When Mg2HfTa3N6 (C2/m, No. 12) is calculated with r²SCAN, the average volume of magnesium atoms by Bader partitioning is 4.5 Å^3, the average volume of hafnium atoms by Bader partitioning is 10.4 Å^3, the average volume of tantalum atoms by Bader partitioning is 10.9 Å^3 and the average volume of nitrogen atoms by Bader partitioning is 12.4 Å^3.